Simulation summary

| crystal | symmetry | case | theory | remark | result |
|---|---|---|---|---|---|
| CoAg2Ba2O2Se2 | I4/mmm | (1 0 3) facet, top layer half a plane of OSe2, then BaAg | DFT (r2SCAN) | - | moment within spheres of topmost atoms (Co) 2.19 μB |
| A15 AlV3 | - | (1 0 0) facet, top layer half a plane of V, then V2Al | DFT (r2SCAN) | - | moment within spheres of topmost atoms (V) 2.02 μB |
| monoclinic tungsten dioxide | - | (0 1 0) facet, top layer O, then O and W | r²SCAN+U | - | moment within spheres of topmost atoms (W) 0.62 μB |
| calcium ferrate(IV) (CaFeO3) | P2_1/c | (1 0 -1) facet, top layer 2 O, then O | DFT (r2SCAN) | - | moment within spheres of topmost atoms (Fe) 2.81 μB |
| TaCrF6 | I4/mmm | (0 0 1) facet, top layer F, then CrTaF4 | DFT (r2SCAN) | - | moment within spheres of topmost atoms (Cr) 3.03 μB; moment within spheres of topmost atoms (Ta) 0.35 μB |
| InFeLa3S7 | P6_3 | (10-10) facet, top layer S, then S and La | DFT (r2SCAN) | - | moment within spheres of topmost atoms (Fe) 3.37 μB |
| C14 Fe2W | - | (10-10) facet, top layer W2Fe, then 2 Fe | DFT (r2SCAN) | - | moment within spheres of topmost atoms (Fe) 3.14 μB |
| C15b Ni5Hf | - | (1 1 0) facet, top layer half a plane of Ni, then HfNi3 | DFT (r2SCAN) | - | moment within spheres of topmost atoms (Ni) 0.55 μB |
| β-vanadyl sulfate | Pnma | (1 0 0) facet, top layer O (out of O3S), then O, V, O2S (out of O3S), O, O and O3S | r²SCAN+U | - | moment within spheres of topmost atoms (V) 0.65 μB |
| Mn2Ba2OSe2F2 | I4/mmm | (1 0 3) facet, top layer half a plane of MnO, then Se | DFT (r2SCAN) | - | moment within spheres of topmost atoms (Mn) 3.98 μB |
| vanadium monosulfide (VS) | P6_3/mmc | (21-30) facet, top layer S, then 2 V, S and S | DFT (r2SCAN) | - | moment within spheres of topmost atoms (V) 2.13 μB |
| Ru2CoBa3O9 | Cmcm | (1 1 0) facet, top layer half a plane of Ba2Co2, then O | r²SCAN+U | - | moment within spheres of topmost atoms (Co) 2.30 μB; moment within spheres of topmost atoms (Ru) 1.38 μB |
| nickel sulfate (NiSO4) | Cmcm | (0 0 1) facet, top layer half a plane of Ni, then O | r²SCAN+U | - | moment within spheres of topmost atoms (Ni) 1.63 μB |
| AlFeZnO4 | Imma | (1 1 0) facet, top layer half a plane of Zn, then FeAlO4 | r²SCAN+U | - | moment within spheres of topmost atoms (Fe) 3.86 μB |
| Al8Fe5 | I-43m | (1 1 0) facet, top layer Al, then Fe3Al2 | DFT (r2SCAN) | - | moment within spheres of topmost atoms (Fe) 2.50 μB |
| FeHo3B7 | Cmcm | (1 0 0) facet, top layer FeHo3B7, then FeHo3B7 | DFT (r2SCAN) | 4f moments left out | moment within spheres of topmost atoms (Fe) 2.15 μB |
| Ni4Co | R-3m | (0001) facet, top layer Ni, then Ni and Co | DFT (r2SCAN) | - | moment within spheres of topmost atoms (Ni) 0.85 μB; moment within spheres of topmost atoms (Co) 1.97 μB |
| TaMnP | Pnma | (001) surface, ending in Mn over P | DFT (r2SCAN) | - | moment within spheres of topmost atoms (Mn) 3.88 μB |
| CuYbSi | P6_3/mmc | (10-12) facet, top layer CuSi, then 2 Yb | DFT (r2SCAN) | - | moment within spheres of topmost atoms (Yb) 0.14 μB |
| FeMnGe | P-3m1 | (10-10) facet, top layer FeGe, then 2 Mn | DFT (r2SCAN) | - | moment within spheres of topmost atoms (Fe) 2.77 μB |
| La5V3O7S6 | Pmmn | (011) surface, ending in LaOS over O | DFT (r2SCAN) | - | moment within spheres of topmost atoms (V) 1.02 μB |
| GeMoO4 | I4_1md | (1 1 0) facet, top layer half a plane of O, then half a plane of O and GeMo | DFT (r2SCAN) | - | moment within spheres of topmost atoms (Mo) 0.40 μB |
| AgFeS2O8 | C2/m | (0 0 1) facet, top layer half a plane of Ag, then O | r²SCAN+U | - | moment within spheres of topmost atoms (Fe) 4.02 μB |
| PdVTi2 | P4/mmm | (1 0 1) facet, top layer half a plane of V, then Ti | DFT (r2SCAN) | - | moment within spheres of topmost atoms (V) 2.30 μB |